Computed values

| Compound | Space group | Theory | Result |
|---|---|---|---|
| Y2CoPdAl4 | Amm2 | DFT-r2SCAN | states at the Fermi level per eV per atom of its element (Y 4d) 0.84; states at the Fermi level per eV per atom of its element (Co 3d) 0.92; states at the Fermi level per eV per atom of its element (Pd 4d) 0.14; states at the Fermi level per eV per atom of its element (Al 3p) 0.40 |
| Ga₇Zn₂Ag₂ | C2/c, #15 | DFT-r2SCAN | field gradient Vzz (Ag) 6.04 ×10²¹ V/m²; field gradient's asymmetry (Ag) 0.72; field gradient Vzz (Zn) 3.11 ×10²¹ V/m²; field gradient's asymmetry (Zn) 0.78; quadrupole coupling size (Zn) 9.16 MHz; highest NQR line (Zn) 2.51 MHz |